Computed values

Within r²SCAN, Li6U2ZrN6 [P-31m] is found to have a plasma frequency of 1.57 eV, a rms Fermi velocity of 1.55 ×10⁵ m/s, a resistivity times mean free path of 37.9 ×10⁻¹⁶ Ω m², a lowest plasma frequency of 0.12 eV, a highest plasma frequency of 1.93 eV and a resistivity times mean free path along best axis of 25.3 ×10⁻¹⁶ Ω m².

Within r²SCAN+rVV10, Ta2WSe6 [C2/m, #12] is found to have a plasma frequency of 1.71 eV, a rms Fermi velocity of 3.00 ×10⁵ m/s, a resistivity times mean free path of 54.8 ×10⁻¹⁶ Ω m², a lowest plasma frequency of 0.90 eV, a highest plasma frequency of 2.48 eV and a resistivity times mean free path along best axis of 28.1 ×10⁻¹⁶ Ω m².

Within r²SCAN, Pt2AgB [Cmcm, #63] is found to have a plasma frequency of 5.53 eV, a rms Fermi velocity of 8.78 ×10⁵ m/s, a resistivity times mean free path of 14.8 ×10⁻¹⁶ Ω m², a lowest plasma frequency of 3.84 eV, a highest plasma frequency of 6.50 eV and a resistivity times mean free path along best axis of 10.6 ×10⁻¹⁶ Ω m².

Sm9Sb5O5 [P4/n, #85] was studied in r²SCAN, where its plasma frequency equals 2.14 eV, its rms Fermi velocity equals 4.13 ×10⁵ m/s, its resistivity times mean free path equals 48.2 ×10⁻¹⁶ Ω m², its lowest plasma frequency equals 1.08 eV, its highest plasma frequency equals 2.51 eV and its resistivity times mean free path along best axis equals 36.2 ×10⁻¹⁶ Ω m².